Computed values

| Formula | Symmetry | Theory | Result |
|---|---|---|---|
| Zn2TiGe2O8 | Cmc21 | r2SCAN | conventional cell volume (Z = 4) 541.3 Å³; volume per atom 10.41 Å³ |
| C3H3S2Cl | Cmcm | r2SCAN+D4 | volume of the conventional unit cell (Z = 4) 559.1 Å³ |
| Cu6Au3Si | C2/m | r2SCAN | conventional cell volume (40 atoms) 538.0 Å³; volume per atom 13.45 Å³ |
| Ti3VC2N2 | R-3m | PET-OMAD-S (machine-learned potential) | unit cell volume (hexagonal axes, 24 atoms) 222.6 Å³ |
| PdNi2AgIn6 | Pm | PBEsol | cell volume V 189.9 Å³; number of atoms in the cell 10 |
| NpS2 | P4/nmm | r2SCAN | cell volume V (Z = 2) 124.6 Å³ |
| V2O5 | I4/mmm | PBE | conventional cell volume 218.6 Å³; number of atoms in the cell 14 |
| Cd3ZrSe2Cl6 | P2 | HSE06+D3 | cell volume V 656.9 Å³; number of atoms in the cell 24; volume per atom 27.37 Å³ |
| InAl2SbAs2 | P3m1 | PBEsol | volume of the unit cell (Z = 1) 160.5 Å³; volume per atom 26.75 Å³ |
| KGeF6 | R-3m | r2SCAN | volume of the conventional unit cell (hexagonal axes, 24 atoms) 335.3 Å³ |
| ZnSO4 | Cmcm | r2SCAN+rVV10 | cell volume (Z = 4) 261.1 Å³ |
| Al2GeBr8 | C2/m | r2SCAN+rVV10 | unit-cell volume (Z = 2) 698.9 Å³ |
| Ra2Ta2O7 | Cmcm | r2SCANh | conventional cell volume 664.8 Å³; number of formula units Z 4; volume per atom 15.11 Å³ |
| NbZr2Zn3 | P4/mmm | r2SCAN | volume of the unit cell (Z = 1) 105.2 Å³ |
| CSiGe2 | Pmm2 | PBEsol | unit cell volume (4 atoms) 63.20 Å³ |
| RhIn6 | P4/mmm | r2SCAN | cell volume V 167.7 Å³; number of formula units Z 1 |